Nb<sub>5</sub>V<sub>2</sub>Ni<sub>6</sub> (space group No. 166) was studied in PBE, where its volume of the conventional unit cell (hexagonal axes) equals 544.4 Å³ and its number of formula units Z equals 3.
Within PET-OMat-S (machine-learned potential), Li<sub>4</sub>SeS<sub>3</sub> (space group No. 156) is found to have a cell volume V of 137.2 Å³ and a number of formula units Z of 1.
Within r²SCAN, LiSbSe<sub>2</sub> (space group No. 164) is found to have a conventional cell volume (Z = 1) of 93.76 Å³ and a volume per atom of 23.44 Å³.
Ru<sub>21</sub>B<sub>6</sub>Sn<sub>2</sub> (space group No. 225) was studied in MACE-MPA-0 (machine-learned potential), where its conventional cell volume equals 1474 Å³, its number of formula units Z equals 4 and its volume per atom equals 12.71 Å³.